Simulation summary

Formula  Symmetry  System  Method  Remark  Result
B in place of Si at the interface of NiSi(001) on Si(001)  -  1.12×10¹⁴ per cm²  r2SCAN  another sort of site lies lower; an idealized interface; this method failed its lab check  ΔΦBn (doped − undoped) 0.01 eV
MnNi₂P  Pnma  -  r2SCAN  -  volume per atom 11.8 Å^3/atom
HfZr2Sn4Sb2  C2  -  r2SCAN  -  n(Hf 5d) per atom summed over filled states 3.3; EF-referenced center of mass of the occupied Hf 5d partial DOS -2.33 eV; n(Zr 4d) per atom summed over filled states 3.3; EF-referenced center of mass of the occupied Zr 4d partial DOS -2.13 eV; n(Sn 5s) per atom summed over filled states 1.4; EF-referenced center of mass of the occupied Sn 5s partial DOS -7.49 eV
Ag2Au2In  C2/c  -  r2SCAN  -  imaginary part of the dielectric constant due to interband transitions at 3 eV 5.6; imaginary part of the dielectric constant due to interband transitions at 5 eV 3.9
BaSr2AlO4F  I4/mcm  at 300 K  r2SCAN  -  cubic-to-harmonic force ratio in percent at classical thermal displacements 16; percent 4-phonon contribution to τ⁻¹ of heat-carrying phonons 9; off-diagonal contribution to lattice thermal conductivity in percent 9
Mn₂TaAl  Fm3̄m  (111)-oriented surface, Mn termination above Al  r2SCAN  -  vacuum work function 3.24 eV
ordered GaGe₀.₅Si₂.₅As  R3̄m  -  PBEsol  -  E_form -0.09 eV/atom
rock-salt magnesium oxide  -  Al in an interstitial position (Alᵢ)  HSE06  further charges may be stable  zero-phonon line for hole capture in charge state +2 4.41 eV; Franck–Condon relaxation energy on hole trapping by the +2 charge state 2.57 eV; mean phonon energy ħω for hole capture at q = +2 51 meV; lower bound on the HR factor for hole capture at charge +2 50.8; classical activation barrier to radiationless hole capture at a centre of charge +2 0.33 eV; luminescence peak if a centre of charge +2 captures a hole radiatively 1.84 eV
Ce8Re13B12  R-3m  -  r2SCAN  -  imaginary part of the dielectric constant due to interband transitions at 0.5 eV 78; imaginary part of the dielectric constant due to interband transitions at 0.75 eV 50; imaginary part of the dielectric constant due to interband transitions at 1 eV 41; imaginary part of the dielectric constant due to interband transitions at 1.25 eV 38; imaginary part of the dielectric constant due to interband transitions at 1.5 eV 34; imaginary part of the dielectric constant due to interband transitions at 2 eV 26
NiPd  R-3m  -  r2SCAN  -  volume-normalised absorption cross-section of a small spherical particle in water over 400–700 nm 15 μm²/μm³; volume-normalised absorption cross-section of a small spherical particle in water over 700–1350 nm 3.3 μm²/μm³
LiZnAcF₆  P312  -  r2SCAN shifted to the HSE06 gap  -  photon energy at which the direct absorption coefficient reaches 1 μm⁻¹ 8.92 eV; calculated excess of the optical onset over the energy gap 1.18 eV; photon energy at which the direct absorption coefficient reaches 10 μm⁻¹ 9.44 eV; direct absorption coefficient at 589 nm 0.00 per μm; ideal solar cell efficiency η (thickness L = 0.5 μm, direct absorption) 0.0 %
ordered CdBe₂Se₁.₅Te₁.₅  P3m1  (0001)-plane biaxial strain: +0.8%  HSE06  -  lattice constant a 4.048 Å; cell parameter along the c axis 20.08 Å; calculated density 5.131 g/cc; mean nearest-neighbour (NN) spacing 2.391 Å; shortest Cd–X distance (X in the first shell) 2.598 Å; d_max from Cd to its first coordination shell 2.776 Å
CsCmO₃  Pm3̄m  -  r2SCAN  -  real part ε1 of the complex permittivity for 633 nm light -3.3; imaginary relative permittivity (2nk) at 633 nm 3.4
ordered Ta₀.₅Nb₀.₅Zn  P4/mmm  -  r2SCAN  -  Vzz(Ta) 18.5 ×10²¹ V/m²; EFG asymmetry (Ta) 0.00; Ta quadrupolar coupling magnitude 1417 MHz; position of the highest-frequency peak in the tantalum NQR spectrum 304 MHz; Vzz(Nb) 7.10 ×10²¹ V/m²; EFG asymmetry (Nb) 0.00
Y3InO6  R-3  -  r2SCAN  -  slope of Eg versus pressure 38.4 meV/GPa; calculated derivative of the band gap with respect to ln V -5.85 eV; calculated logarithmic volume derivative of the minimum direct bandgap -5.81 eV; bulk modulus 153 GPa
hexagonal gallium(III) sulfide  -  substitutional Ni impurity at the Ga site (NiGa), Wyck. 6a, frac. coords. 0.02 0.36 0.66  r2SCAN with HSE06 band edges  -  ZPL position for electron capture by a center of charge 0 2.07 eV; reorganization energy for electron capture by the q = 0 defect 0.46 eV; average phonon energy for electron capture in charge state 0 30 meV; lower bound on the electron–phonon coupling strength (Huang–Rhys S) for electron capture at defect charge 0 15.3; classical nonradiative multiphonon (NMP) barrier for electron capture in charge state 0 1.41 eV; emission peak energy for radiative electron capture in charge state 0 1.61 eV
Tm on CdZnTe2(001)  -  -  r2SCAN with HSE06 band edges  this method failed a lab check: a barrier's change between two contacts on one III–V crystal; this method failed a lab check: a barrier's change between two nitrides or other such compounds on Si or Ge; 4f levels left out  n-type barrier height 0.0403 eV; p-type barrier height 1.44 eV
ordered Hf₂Ge₀.₅Si₀.₅  I422  -  r2SCAN  -  Vzz(Hf) -5.67 ×10²¹ V/m²; EFG asymmetry (Hf) 0.29; Hf quadrupolar coupling magnitude 462 MHz; position of the highest-frequency peak in the hafnium NQR spectrum 98.2 MHz; Vzz(Ge) 11.4 ×10²¹ V/m²; EFG asymmetry (Ge) 0.00
C₂₆H₁₈Se₂  P1̄  pressurized to 1 GPa  r2SCAN+D3(BJ)  -  calculated electronic band gap 1.97 eV
cubic SrF₂(110) on top of tetragonal BaMoO₄(001), fit 2  -  -  r2SCAN+rVV10  -  work of interfacial separation 0.562 J/m²; shortest nearest-neighbor distance across the interface 2.54 Å; interfacial dipole -1.13 eV
MoSi₃C₄  Fmm2  Amm2 ordering  MACE-MPA-0 (machine-learned potential)  -  bulk modulus K 165 GPa
MgAl₂Se₄  I4̄2m  +3% biaxial strain parallel to (001), zero out-of-plane strain  r2SCAN  -  lowest Γ-point phonon frequency excluding acoustic modes (imaginary reported as negative) 96.11 1/cm; mean high-frequency relative permittivity 4.842; long-wavelength refractive index n∞ averaged over polarisation directions 2.200; double refraction (ne − no) -0.091
La₄Os₆O₁₉  I23  -  r2SCAN  -  magnetisation μ0M 0.063 T; spin polarization P at the Fermi energy -94 %
TiO3  Cmcm  -  rVV10  -  lowest Γ-point phonon frequency excluding acoustic modes (imaginary reported as negative) 137.0 1/cm
Al₅Sb₃Te₃  Pmm2  -  r2SCAN and r2SCAN+rVV10  signs depend on the cell's orientation  clamped-ion electro-optic coefficient r13 -2.73 pm/V; clamped-ion electro-optic coefficient r51 -2.74 pm/V; clamped-ion electro-optic coefficient r42 2.52 pm/V; clamped-ion electro-optic coefficient r23 2.51 pm/V; clamped-ion electro-optic coefficient r33 -0.73 pm/V
cubic boron arsenide  -  -  r2SCAN + spin-orbit coupling  -  intrinsic carrier concentration ni at T = 900 K 2.6e+16 cm^-3
ordered In₀.₈Al₀.₂P₀.₈As₀.₂  I4̄m2  substitutional Zn impurity at the In site (ZnIn) (next to 4 P), Zn doping level: 5%  r2SCAN  -  lattice constant a 4.117 Å; cell parameter along the c axis 29.32 Å; ⟨dNN⟩ (dopant site, 4-fold coordination) 2.399 Å; relative change in volume per atom -1.043 %
C6H18MnN4Se3Sn  P-1  (001) surface, ending in H over 2 H  r2SCAN+rVV10  -  sphere-integrated magnetic moment of the topmost manganese atoms 4.16 Bohr magnetons
ordered Zr₀.₅Ti₁.₅S₃  P3̄1c  -  r2SCAN  -  maximum sphere-projected spin moment 0.60 Bohr magnetons; energy of the lowest competing magnetic order relative to the lowest altermagnetic order -3.8 meV per magnetic atom
La2ZnPtO6  P21/c  at 600 K  r2SCAN  -  cutoff frequency for 50% of the phonon heat transport 56 1/cm; cutoff frequency for 90% of the phonon heat transport 163 1/cm
HoCo₄B₄  P4₂/nmc  -  r2SCAN  -  total magnetization excluding 4f moments 0.00 μB per formula unit
YRhSi₂  Cmcm  -  r2SCAN  metallic, and in good metals electrons carry most of the heat  Pugh's ratio B/G 3.15; longitudinal sound velocity 5.70 km s⁻¹; shear sound velocity 2.69 km s⁻¹; average elastic wave velocity vm 3.03 km s⁻¹; Debye temperature 346 K; κL,min 0.91 W/m·K